DFT results

At the r2SCAN level, the 119Sn Mössbauer spectrum of monoclinic K₂Tl₂SnO₆ (space group C2/m, no. 12) shows an isomer shift against CaSnO3 or SnO2 (Sn) of 0.31 mm/s, a quadrupole splitting (Sn) of -0.41 mm/s, a field gradient Vzz (Sn) of 4.94 ×10²¹ V/m² and a field gradient's asymmetry (Sn) of 0.08.

According to HSE06+BSE, tetragonal Ag₃Zn₂F₇ (space group I4/mmm, no. 139) (under an applied pressure of 16 GPa) has a binding energy of the lowest direct exciton of 0.816 eV, a reflectance at 589 nm of 6.974 % and a refractive index at 589 nm of 1.718.

According to vdW-DF-cx, orthorhombic CsCu₂I₃ (space group Cmcm, no. 63) has an energy of formation of -0.6 eV per atom.

According to r2SCAN, trigonal MgCdZnS₃ (space group P3m1, no. 156) ((0001) in-plane biaxial strain of -3.6%) has a lattice constant a of 3.835 Å, a lattice constant c of 10.10 Å, a density of 3.850 g/cm³, a mean distance to the nearest neighbour of 2.382 Å, a shortest distance from Cd to its first shell of neighbours of 2.492 Å and a longest distance from Cd to its first shell of neighbours of 2.514 Å.

At the r2SCAN with HSE06 band edges level, a chlorine atom occupying an oxygen lattice site (Cl_O) in monoclinic Cd₂P₆O₁₇ (space group P2₁/c, no. 14) (Wyckoff position 4e at (0.45, 0.64, 0.58)) (remark: By its imaginary polar vibration the perfect crystal would distort at 0 K, and these numbers are for the undistorted form) shows a zero phonon line (hole capture at charge -1) of 3.44 eV, a relaxation energy (hole capture at charge -1) of 1.77 eV, an emission peak if radiative (hole capture at charge -1) of 1.67 eV and an emission width at 300 K (hole capture at charge -1) of 0.80 eV.

According to vdW-DF3-opt2, trigonal GaSiAsSe (space group P-3m1, no. 164) has a calculated band gap of 0.6 eV.

According to PBEsol, Cu2Ag5 (space group C2/m) has an energy of formation of 0.1 eV per atom.

At the r2SCAN+rVV10 level, trigonal Rb₂Sn₂SbAs (space group P3m1, no. 156) shows a mean electron mass of 0.23 electron masses.

At the r2SCAN level, hexagonal CsNdO₂ (space group P6₃/mmc, no. 194) shows a hole mass (in the ab plane) of 3.8 m_e and a hole mass (along c) of 2.2 m_e.

According to r2SCAN + SOC, electrons in hexagonal Ga₂P₃O₉F₃ (space group P6₃/m, no. 176) has a Seebeck coefficient at 900 K (doping 1e+18 per cm³) of -561 μV/K, a Seebeck coefficient at 900 K (doping 1e+19 per cm³) of -364 μV/K and a Seebeck coefficient at 900 K (doping 1e+20 per cm³) of -178 μV/K.

At the r2SCAN level, tetragonal ZnAl₂GeN₄ (space group I-42m, no. 121) shows an energy above hull of 9 meV/atom, a cohesive energy of 4.94 eV/atom and a density of 4.74 g/cm³.

At the r2SCAN level, tetragonal Y₂VO₄(PO₄) (space group I-4m2, no. 119) (T/K = 600) shows a median free path (heat carriers) of 14 nm, a median speed (heat carriers) of 3.6 km/s and a median lifetime (heat carriers) of 3.5 ps.

At the r2SCAN level, Sr2PtAuN (space group P4/mmm) shows a width of hyperbolic range of 0.42 eV and a mean interband ε2 from 800 to 2500 nm of 14.

At the HSE06 level, rhombohedral Cs₂LiScCl₆ (space group R-3m, no. 166) shows a calculated band gap of 5.4 eV.

At the r2SCAN level, K2AgPdF6 (space group Fm-3m) shows an electrons per atom (filled shells, K 3p) of 6.0, a band centre from the Fermi level (filled shells, K 3p) of -13.17 eV, an electrons per atom (filled shells, Ag 4d) of 9.6, a band centre from the Fermi level (filled shells, Ag 4d) of -2.49 eV, an electrons per atom (filled shells, Pd 4d) of 8.1 and a band centre from the Fermi level (filled shells, Pd 4d) of -3.10 eV.

According to PET-MAD-S 1.6 (machine-learned potential), rhombohedral Y₃Hg₂Al₇ (space group R-3m, no. 166) has a shear modulus (Hill average) of 32.55 GPa, a Young's modulus (Hill average) of 86.02 GPa, an elastic constant C11 of 130.8 GPa, an elastic constant C12 of 50.36 GPa, an elastic constant C13 of 56.37 GPa and an elastic constant C33 of 135.3 GPa.

According to r2SCAN, orthorhombic Li₂ZrSe₂S (space group Immm, no. 71) has a volume of 20 Å³ per atom.

According to r2SCAN+rVV10, triclinic C₈H₁₀Cl₂O₂Ru (space group P-1, no. 2) has an energy of formation of -0.3 eV per atom.

At the r2SCAN+rVV10 level, Ge2Te3 (space group R-3m) shows a spin polarisation of the current, negative for the minority spin of 0.00 %, a root-mean-square Fermi velocity of 6.23 10⁵ m/s, a lowest plasma frequency of any direction of 3.49 eV, a resistivity times mean free path of 17.7 10⁻¹⁶ Ω m², a resistivity times mean free path, along the best axis of 16.0 10⁻¹⁶ Ω m² and a resistivity times mean free path, along the worst axis of 22.5 10⁻¹⁶ Ω m².

At the r2SCAN level, monoclinic Al₂Si₂O₇ (space group C2/c, no. 15) shows an elastic constant (C44) of 110 GPa, an elastic constant (C55) of 97.8 GPa, an elastic constant (C66) of 78.2 GPa, an elastic constant (C15) of -4.9 GPa, an elastic constant (C25) of 6.4 GPa and an elastic constant (C35) of -35.3 GPa.

According to r2SCAN, Y2Rh3Ge (space group P63/mmc) has a nearest neighbours (Rh–Ge) of 2.57 Å and a nearest neighbours (Y–Rh) of 2.94 Å.

At the r2SCAN with HSE06 band edges level, a vacant oxygen site (Va_O) in orthorhombic La₃GaO₆ (space group Cmc2₁, no. 36) (8b site (0.16, 0.01, 0.27), under growth conditions most favorable to the defect) (remark: further charges may be stable) shows a formation energy with Fermi level in mid gap of 0.50 eV.

At the r2SCAN level, rhombohedral MgSnBr₆ (space group R-3, no. 148) ((0001) in-plane biaxial strain of +1.5%) shows a lowest optical phonon at the zone centre (negative if imaginary) of 54.84 cm⁻¹, a mean electronic relative permittivity of 4.399 and a long-wavelength refractive index (mean over directions) of 2.097.

At the r2SCAN level, monoclinic Y₂NiCu (space group P2₁/m, no. 11) shows an energy of formation of -0.3 eV per atom.

According to HSE06, tetragonal YTiIr₂Al(100) surface (space group I-4m2, no. 119) (film thickness 4.0 Å) (remark: doubtful) has a density of states within about 0.2 eV of the Fermi level of 0.486 states/eV per atom.

According to PBEsol+DMFT at 600 K with a fixed double counting, orthorhombic NbV₂C (space group Cmcm, no. 63) has a magnetic ions' share of the states at the poorer edge of the gap by DMFT, taken as 0 if there is no gap or a wide band sets it of 0.00 %.

At the AMSET without the carriers' screening of phonons (r2SCAN's bands fitted to HSE06's, with spin-orbit coupling) level, cubic Na₂MgSi (space group F-43m, no. 216) shows a mobility of holes at 600 K by AMSET of 37 cm²/(V s), a peak power factor with holes at 600 K by AMSET of 53.6 μW/(cm K²), a Seebeck coefficient with 10¹⁹ holes per cm³ at 600 K by AMSET of 456 μV/K, a peak figure of merit with holes at 600 K for an assumed lattice of 1.43, a mobility of holes at 600 K by AMSET along the second-best axis of 37 cm²/(V s) and a rate at which polar phonons scatter holes in the pure crystal at 600 K of 84.5 per ps.

According to HSE06, the oxygen–tantalum complex (Oᵢ–Ta_Zr) in monoclinic ZrO₂ (remark: Ta_Zr–O_i(-2) is lower with its parts further apart) has a transition level above valence band (-1/-2) of 4.93 eV and a transition level below conduction band (-1/-2) of 0.28 eV.

At the PBEsol level, MnPd2PtO6 (space group Cmmm) (+0.75% biaxial strain in the (001) plane) (remark: doubtful) shows a volume of 11 Å³ per atom.

According to r2SCAN, tetragonal CsRbLuGaO₄(123) surface (space group I-4, no. 82) (remark: perhaps lowered by a distortion) has a surface energy of 0.8 J/m².

At the Boltzmann equation in r2SCAN level, melilite-type Y₂Be₂SiO₇ shows a share of the lattice thermal conductivity that is tunnelling between modes at 300 K by the Boltzmann equation in r2SCAN of 7.66 %, a ratio of the best direction's lattice thermal conductivity to the worst's at 300 K by the Boltzmann equation in r2SCAN of 1.11, a lattice thermal conductivity in its worst direction at 300 K by the Boltzmann equation in r2SCAN of 7.42 W/(m K), a mean width of the phonons, as a share of their frequency, at 300 K by the Boltzmann equation in r2SCAN of 1.57 % and a mean lattice thermal conductivity in r2SCAN at 300 K of 7.69 W/(m K).

At the r2SCAN level, KInBi3P (space group Pnma) (remark: without spin-orbit coupling) shows a calculated band gap of 0.2 eV.